Simulation summary

With r2SCAN with HSE06 band edges, we obtain for a missing oxygen atom in triclinic LiNbAs2O7 (space group P1, No. 1) (1a site (0.96, 0.01, 0.64), most favorable growth conditions for the defect) (remark: From another starting structure this defect rearranged the whole cell, so a lower form exists, its energies are upper limits, and its levels may be wrong) an energy of defect formation with the Fermi level at the gap centre of 0.82 eV.
With r2SCAN+rVV10, we obtain for monoclinic Y2MgTe4 (space group C2/m, No. 12) an average partial charge on yttrium by Bader partitioning of 1.85 e, an average partial charge on magnesium by Bader partitioning of 1.64 e and an average partial charge on tellurium by Bader partitioning of -1.33 e.
With r2SCAN+rVV10, we obtain for monoclinic Y5Te5Se2 (space group C2/m, No. 12) a volume per atom of 29.9 Å^3/atom.
Calculations on tetragonal Sc5Pd9ZnSn4 (space group I-4, No. 82) with r²SCAN yield a volume per atom of 17.8 Å^3/atom.
Calculations on rhombohedral RbZn3(CO3)4 (space group R32, No. 155) with r²SCAN yield a magnetic moment of 0.05 Bohr magnetons per atom.
Calculations on cubic K2LiGaF6 (space group Fm-3m, No. 225) (at p = 10 GPa) with vdW-DF3-opt2 yield a volume per atom of 11.1 Å^3/atom.
Calculations on hexagonal ZrNiAuAl (space group P-6m2, No. 187) with PBEsol+DMFT yield a largest long-lived d-shell local moment in the paramagnetic state of 0.078 μ_B, a maximum equal-time d-shell moment of 1.004 μ_B and a quasiparticle mass enhancement of 1.157.
With DD-r2SCANH with spin-orbit coupling, we obtain for rhombohedral Ba3Lu2In2O9 (space group R32, No. 155) a calculated band-gap energy of 4.84 eV.
With r²SCAN, we obtain for tetragonal La2Au3InAl4 (space group P-4m2, No. 115) a Drude plasma energy ħΩ_p of 4.58 eV, a √⟨v_F²⟩ of 6.66 ×10⁵ m/s, a figure of merit ρ0λ of 16.7 ×10⁻¹⁶ Ω m², a smallest intraband plasma frequency of 3.12 eV, a ħω_p (max) of 5.16 eV and a product of bulk resistivity and mean free path (ρ0λ) along the optimal axis of 13.3 ×10⁻¹⁶ Ω m².
With r2SCAN+rVV10, we obtain for triclinic C24H36F3NO2 (space group P1, No. 1) a B/G ratio of 2.35, a compressional wave velocity of 3.62 km s⁻¹, a transverse sound velocity of 1.89 km s⁻¹, an average sound velocity of 2.11 km s⁻¹, a TD of 312 K and a minimum lattice contribution to the thermal conductivity of 1.0 W/(m·K).
Calculations on MgCdSn2As4 (space group I-4) with TASK yield a calculated min. direct gap minus Eg (TASK mGGA) of 0.00 eV.
Calculations on orthorhombic NbPt2 (space group Immm, No. 71) with r²SCAN yield a density of states N(E) averaged over approximately EF ± 0.2 eV of 0.524 states/eV per atom, an average band velocity magnitude at EF of 6.427 10⁵ m/s, a direction-averaged Drude plasma frequency of 6.340 eV and an orientation-averaged ρλ product of 8.784 10⁻¹⁶ Ω m².
With r²SCAN, we obtain for tetragonal CaSnSe2(001) (space group P4/mmm, No. 123) a γ_surf of 0.33 J m-2.
With r2SCAN+rVV10, we obtain for the (11-1) surface of Cu2CdSnTe3S (space group Cm) (ending in half a plane of Cd over Te, from the bulk band edges) a surface electron affinity of 4.17 eV.
Calculations on Y3PtGa3Sn2 (space group P-62m) with r²SCAN yield a wavelength of the reflectance dip of 400 nm and a reflectance at the dip of 50 %.
Calculations on SrCaRhCu (space group Amm2) with r²SCAN yield an elastic stiffness C11 of 71.4 GPa, an elastic stiffness C12 of 21.5 GPa, an elastic stiffness C13 of 33.9 GPa, an elastic stiffness C22 of 62.0 GPa, an elastic stiffness C23 of 29.7 GPa and an elastic stiffness C33 of 55.4 GPa.
Calculations on monoclinic Pd2ZnAl8 (space group C2/m, No. 12) with r²SCAN yield an average partial charge on zinc by Bader partitioning of -1.07 e and an average partial charge on aluminum by Bader partitioning of 0.98 e.
Calculations on monoclinic ZrTi2Se6 (space group C2/m, No. 12) with r2SCAN+rVV10 yield a D(EF) of 0.074 per eV per atom.
Calculations on monoclinic Hf2Al2C3 (space group C2/m, No. 12) (at the lattice parameters of Hf2V2C3) with r²SCAN yield a density of states N(E) averaged over approximately EF ± 0.2 eV of 0.235 states/eV per atom.
With r²SCAN, we obtain for orthorhombic BaPF (space group Cmcm, No. 63) a color coordinate L* of 65, an a* of -2, a CIELAB b* of 36 and a CIELAB chroma C* of 36.
Calculations on orthorhombic SrCuCmS3 (space group Cmcm, No. 63) with HSE yield a calculated min. direct gap of 2.48 eV and a calculated E_gap with SO coupling of 2.21 eV.
With HSE06 with spin-orbit coupling where it matters, at 300 K, we obtain for rhombohedral ZnAlAsSe (space group R3m, No. 160) a density of states effective mass of holes calculated with the HSE06 hybrid functional of 0.53 mₑ.
With r2SCAN with HSE06 band edges, we obtain for S on Se's site in Cu2HgGeSe2S2 (space group C2) (in the growth that favours it most) a formation energy at the VBM for charge state 0 of 0.09 eV.
With r²SCAN, we obtain for the (110) surface of L12 Pd3Sn (space group Pm-3m) a work function φ of 4.60 eV.